Simulation summary

Sc2FeRu3 (R-3m) by DFT (r2SCAN) -> magnetic moment per formula unit 2.13 μB
FeSbAs (Pmn21) by DFT (r2SCAN) -> magnetic moment per formula unit 0.00 μB
CoS2 (Pa-3) by DFT-PBE -> magnetic moment per formula unit 0.91 μB
K3BaMn2Al2O8 (P-4) by r2SCAN+U -> magnetic moment per formula unit 0.00 μB
Mg2PdPt4Zn3 (Pmmm) by DFT-PBEsol -> magnetic moment per formula unit 0.00 μB
CoS (F-43m) by DFT (r2SCAN) -> magnetic moment per formula unit 0.00 μB
Y6RuO12 (R-3) by LAK -> magnetic moment per formula unit 2.00 μB
Mn4B6O12Te (I-43m) by r2SCAN+U -> magnetic moment per formula unit 0.00 μB
ScMnGe (P-62m) by DFT (r2SCAN) -> magnetic moment per formula unit 0.00 μB
ZnTcO3F3 (R3) by r2SCAN+rVV10 -> magnetic moment per formula unit 0.00 μB
K2TeO4 (P21/c) by r2SCAN+rVV10 -> magnetic moment per formula unit 0.00 μB
Nb4Ti4Ru4Al3Ga (P-43m) by hybrid DFT (HSE06) (remark: another spin order may be lower) -> magnetic moment per formula unit 8.0 μB
Na4CuAs2 (R-3m) by DFT-PBE -> magnetic moment per formula unit 0.00 μB
Ga4GeSb2Te (I-42m) by DFT (r2SCAN) -> magnetic moment per formula unit 0.00 μB
EuPdZnAl2 (Fmm2) by PBEsol+U (remark: another spin order may be lower) -> magnetic moment per formula unit 7.14 μB
CaRhSn2 (Cmcm) by DFT (r2SCAN) -> magnetic moment per formula unit 0.00 μB
Fe2GaB2 (Cmmm) by LDA (VWN) -> magnetic moment per formula unit 2.46 μB
Pb3ZnGe5O14 (P321) by DFT (r2SCAN) -> magnetic moment per formula unit 0.00 μB
TaMn2S6 (C2/m) by hybrid DFT (HSE06) (remark: doubtful: the k-mesh, or the interpolation on it, may be too coarse; other calculations of this phase find no net moment) -> magnetic moment per formula unit 6.78 μB
Li2FeCr3O8 (C2/m) by DFT (r2SCAN) (remark: the magnetic order is undecided) -> magnetic moment per formula unit 6.01 μB
LaFeO3 (R3m) by DFT (r2SCAN) -> magnetic moment per formula unit 0.00 μB
Al3CrO6 (R3) by r2SCAN+U -> magnetic moment per formula unit 0.00 μB
Y3BiO6 (P-1) by DFT (r2SCAN) -> magnetic moment per formula unit 0.00 μB
K2EuSb5 (Cmc21) by PBE+U -> magnetic moment per formula unit 0.00 μB